First-principles data

Crystal, Space group, Theory, Result
Rh3InC, Pm-3m, DFT (r2SCAN), avg. Bader vol. (Rh) 15.2 Å³; avg. Bader vol. (In) 15.1 Å³; avg. Bader vol. (C) 7.2 Å³
KNaOsO4, I-4, DFT (r2SCAN), avg. Bader vol. (K) 20.4 Å³; avg. Bader vol. (Na) 9.4 Å³; avg. Bader vol. (Os) 18.3 Å³; avg. Bader vol. (O) 19.2 Å³
C7H15ClN2O4, P1, r2SCAN+rVV10, avg. Bader vol. (C) 7.8 Å³; avg. Bader vol. (H) 5.6 Å³; avg. Bader vol. (O) 16.9 Å³; avg. Bader vol. (N) 9.9 Å³; avg. Bader vol. (Cl) 5.4 Å³
LiPbRhF6, P-31c, DFT (r2SCAN), avg. Bader vol. (Li) 3.0 Å³; avg. Bader vol. (Pb) 22.2 Å³; avg. Bader vol. (Rh) 12.0 Å³; avg. Bader vol. (F) 14.9 Å³
Sr2NiRh3Ga4, P-4m2, DFT (r2SCAN), avg. Bader vol. (Sr) 17.6 Å³; avg. Bader vol. (Ni) 16.5 Å³; avg. Bader vol. (Rh) 23.1 Å³; avg. Bader vol. (Ga) 16.3 Å³
BaHf4N6, Cmcm, DFT (r2SCAN), avg. Bader vol. (Ba) 20.6 Å³; avg. Bader vol. (Hf) 10.9 Å³; avg. Bader vol. (N) 14.1 Å³
Hf2BC, Cmcm, DFT (r2SCAN), avg. Bader vol. (Hf) 12.4 Å³; avg. Bader vol. (B) 12.4 Å³; avg. Bader vol. (C) 14.2 Å³
Zr3WFe8, R3m, DFT (r2SCAN), avg. Bader vol. (Zr) 13.9 Å³; avg. Bader vol. (W) 19.6 Å³; avg. Bader vol. (Fe) 13.9 Å³